First-principles data

## MnSO4 in Cmcm
r2SCANh results
volume of the unit cell (Z = 4): 288.2 Å³
volume per atom: 12.01 Å³

## NiRhPt in P3m1, trigonal
N12 results
volume of the unit cell: 80.32 Å³
number of atoms in the cell: 6

## AgCa₂Ge₃ in Fddd, orthorhombic
r²SCAN results
volume of the unit cell: 2181 Å³
number of formula units Z: 16

## BiKF₄ in P4/mmm, tetragonal
SevenNet-l3i5 (machine-learned potential) results
volume of the unit cell: 101.4 Å³
number of formula units Z: 1

## PbHgTe2 in P4/mmm
PET-OMat-S (machine-learned potential) results
volume of the unit cell (8 atoms): 254.7 Å³

## Sn₃SSe₂Te₃ in P3m1, trigonal
rev-vdW-DF2 results
volume of the unit cell (Z = 1): 254.5 Å³

## Ga₂Pd₃Y in P6₃/mmc, hexagonal
r²SCAN results
volume of the unit cell (Z = 2): 205.2 Å³

## Ag2CdSiS2Se2 in C2
GGA-PBEsol results
volume of the unit cell (Z = 2): 370.3 Å³

## B20 CoSi in P2₁3, cubic
MACE-MPA-0 (machine-learned potential) results
volume of the unit cell: 85.90 Å³
number of formula units Z: 4
volume per atom: 10.74 Å³

## rock-salt ThN in Fm-3m, cubic
r²SCAN results
volume of the unit cell: 138.1 Å³
number of atoms in the cell: 8
volume per atom: 17.26 Å³

## GaIn₂Ti₉N₃ in P-3m1, trigonal
r²SCAN results
volume of the unit cell: 215.7 Å³
number of atoms in the cell: 15
volume per atom: 14.38 Å³

## Fe₂Zr₂GeSi in Pmn2₁, orthorhombic
r²SCAN results
volume of the unit cell: 189.6 Å³
number of formula units Z: 2
volume per atom: 15.80 Å³

## L11 AgPd in R-3m, rhombohedral
EAM (force field) results
volume of the unit cell (hexagonal axes): 94.14 Å³
number of formula units Z: 3

## Ti3Sb in Pm-3n
r²SCAN results
volume of the unit cell: 141.2 Å³
number of atoms in the cell: 8

## K2AgMnF6 in Fm-3m
PBE+U results
volume of the unit cell (Z = 4): 647.2 Å³
volume per atom: 16.18 Å³

## CdSiP₂ in P-4m2, tetragonal
GGA-PBEsol results
volume of the unit cell (4 atoms): 83.95 Å³
volume per atom: 20.99 Å³